Q: What does DFT (PBEsol) give for the neutral Ca<sub>Cu</sub> defect (4-fold site) in Ca<sub>2</sub>Cu<sub>3</sub>ZnGe<sub>4</sub> in P-4m2, #115 (30-atom simulation cell)?
A: The near-Fermi-level density of states (DOS, window half-width ≈ 0.4 eV) is 0.323 states/eV per atom.

Task: estimate the a dielectric-dependent hybrid + SOC result for the BiGaO<sub>3</sub>/KSbO<sub>3</sub> interface, strained to NdGaO<sub>3</sub> (001).
Answer: VBO (BiGaO<sub>3</sub> − KSbO<sub>3</sub>) 1.343 eV, theoretical band gap of BiGaO<sub>3</sub> 3.326 eV and theoretical band gap of KSbO<sub>3</sub> 1.944 eV

Task: estimate the HSE06 + SOC result for electron transport in Cs<sub>2</sub>GeSe<sub>4</sub> in C2/m, #12.
Answer: thermoelectric power (TEP) at 900 K with doping of 1e+18 per cubic centimetre -676 uV/K, thermoelectric power (TEP) at 900 K with doping of 1e+19 per cubic centimetre -478 uV/K, thermoelectric power (TEP) at 900 K with doping of 1e+20 per cubic centimetre -280 uV/K and thermoelectric power (TEP) at 900 K with doping of 1e+21 per cubic centimetre -88 uV/K

Task: estimate the r2SCAN meta-GGA result for Ti<sub>5</sub>Co<sub>4</sub>Ir in P4/mmm, #123.
Answer: net magnetic moment μ 0.00 μB/atom

Task: estimate the HSE06 hybrid DFT result for Ti vacancy in Cu2TiTe3 in C2/m.
Answer: (0/−) level relative to the valence band maximum 0.01 eV, (0/−) level's depth below the conduction band minimum 0.38 eV, (−/2−) level relative to the valence band maximum 0.05 eV and (−/2−) level's depth below the conduction band minimum 0.34 eV

Q: What does r2SCAN meta-GGA give for NaLiPtO3 in P21/m?
A: The splitting of the top two valence bands is 0.00 eV.

Task: estimate the r2SCAN meta-GGA result for Ba<sub>2</sub>CaF<sub>6</sub> in Immm, #71.
Answer: F rms displacement from equilibrium along a, ⟨u_a²⟩^(1/2), at 298 K 0.125 angstrom, F rms displacement from equilibrium along b, ⟨u_b²⟩^(1/2), at 298 K 0.111 angstrom and rms displacement of F along c at 298 K 0.113 angstrom

Q: What does DFT-LDA give for LiAgSe in P63/mmc (remark: doubtful: it includes the strain energy of another functional's geometry)?
A: The formation enthalpy is -0.53 eV per atom.

Experimentally, MoCl2 (Cmce) has a density of 3.714 g/cm³ (given as specific gravity).
Q: What does r2SCAN+U+rVV10 give for MoCl<sub>2</sub> in Cmce, #64?
A: The hull distance is 323 meV per atom and the crystallographic density D<sub>x</sub> is 3.75 g/cm3.

Q: What does SevenNet-l3i5 (machine-learned potential) give for Ag<sub>2</sub>HfSeO<sub>6</sub> in R3, #146 (remark: without LO-TO splitting)?
A: The highest phonon wavenumber at q = 0 (without LO–TO splitting) is 645 cm^-1.

Task: estimate the r2SCAN+rVV10 result for SrCuVTe<sub>3</sub> in P2<sub>1</sub>/m, #11.
Answer: mean atoms-in-molecules (AIM) charge on Sr 1.46 e, mean atoms-in-molecules (AIM) charge on Cu 0.17 e, mean atoms-in-molecules (AIM) charge on V 1.18 e and mean atoms-in-molecules (AIM) charge on Te -0.94 e

Q: What does r2SCAN meta-GGA give for UMn<sub>5</sub>P<sub>3</sub> in Pnma, #62?
A: The theoretical band gap in the presence of spin-orbit coupling is 0.00 eV.

Task: estimate the r2SCAN + SOC result for electron transport in orthorhombic SiSe<sub>2</sub>.
Answer: thermoelectric power (TEP) at 300 K with doping of 1e+18 per cubic centimetre -456 uV/K, thermoelectric power (TEP) at 300 K with doping of 1e+19 per cubic centimetre -262 uV/K, thermoelectric power (TEP) at 300 K with doping of 1e+20 per cubic centimetre -98 uV/K and thermoelectric power (TEP) at 300 K with doping of 1e+21 per cubic centimetre -28 uV/K

Q: What does r2SCAN+U give for Ca<sub>3</sub>FeAlZr<sub>2</sub>SiO<sub>12</sub> in I-42d, #122?
A: The electron DOS mass m<sub>de</sub> is 19 m_e, the N<sub>c</sub> at 300 K is 2.1e+21 cm^-3, the CB1–CB2 separation within the CBM spin channel is 0.00 eV, the m<sub>h</sub>* is 8.7 m_e, the DOS effective mass m*<sub>DOS</sub> (holes) is 7.5 m_e and the effective density of states in the valence band at 300 K is 5.2e+20 cm^-3.

Q: What does r2SCAN+rVV10 give for AgPSe<sub>2</sub> in P2<sub>1</sub>2<sub>1</sub>2<sub>1</sub>, #19?
A: The avg. Bader vol. (Ag) is 24.8 Å^3, the avg. Bader vol. (P) is 19.0 Å^3 and the avg. Bader vol. (Se) is 29.1 Å^3.

Task: estimate the r2SCAN meta-GGA result for ZnPdF<sub>6</sub> in R-3, #148.
Answer: Zn RMS displacement per axis at 298 K 0.089 angstrom, Pd RMS displacement per axis at 298 K 0.076 angstrom and F RMS displacement per axis at 298 K 0.110 angstrom

Q: What does r2SCAN+rVV10 give for Fr5Pt3N3 in P-62m?
A: The absorption cross section per unit volume of a small sphere in water from 400 to 700 nm is 27 μm²/μm³ and the absorption cross section per unit volume of a small sphere in water from 700 to 1350 nm is 2.7 μm²/μm³.

Task: estimate the r2SCAN meta-GGA result for Ti<sub>6</sub>WRu<sub>5</sub> in Immm, #71.
Answer: interband imaginary permittivity ε″ at 3 eV 25 and interband imaginary permittivity ε″ at 5 eV 15

Task: estimate the r2SCAN meta-GGA result for Cu<sub>6</sub>TaNbS<sub>8</sub> in P-4m2, #115 (at a temperature of 300 K).
Answer: κ<sub>L</sub> ∥ a (within one 100 nm grain) 2.3 W/mK, single-grain lattice thermal conductivity κ<sub>l</sub> (b axis, 100 nm grain) 2.3 W/mK and c-axis lattice thermal conductivity of a single 100 nm grain 2.5 W/mK

Q: What does r2SCAN meta-GGA give for Ag<sub>2</sub>Au<sub>8</sub>In<sub>3</sub> in C2/m, #12?
A: The bulk resistivity times mean free path along the axis where the product is largest is 13.4 ×10⁻¹⁶ Ω m².

Q: What does r2SCAN+rVV10 give for C<sub>18</sub>H<sub>14</sub>FNO<sub>2</sub> in P-1, #2?
A: The nearest-neighbour C–H distance is 1.08 angstrom, the nearest-neighbour C–O distance is 1.21 angstrom, the nearest-neighbour C–F distance is 1.36 angstrom, the shortest C–C distance is 1.37 angstrom and the nearest-neighbour C–N distance is 1.39 angstrom.

Task: estimate the r2SCAN meta-GGA result for the (101) surface of NaHgIn in Pnma, #62.
Answer: surface energy σ 0.41 J/m²

Task: estimate the r2SCAN meta-GGA result for Ru<sub>4</sub>AlGe<sub>3</sub> in P4/mmm, #123.
Answer: N_4d(E<sub>F</sub>) of Ru in states/(eV·Ru atom) 0.25, N_3p(E<sub>F</sub>) of Al in states/(eV·Al atom) 0.081, N_4s(E<sub>F</sub>) of Ge in states/(eV·Ge atom) 0.050 and N_4p(E<sub>F</sub>) of Ge in states/(eV·Ge atom) 0.075

Q: What does r2SCAN+rVV10 give for the TlBiTe<sub>2</sub>(0001) [R-3m]/Zn<sub>3</sub>Mo<sub>2</sub>O<sub>9</sub>(001) [P2<sub>1</sub>/m] interface?
A: The work of separation per unit area is 0.430 J/m², the minimum distance across the interface d<sub>min</sub> is 2.73 angstrom and the interface dipole barrier is -0.443 eV.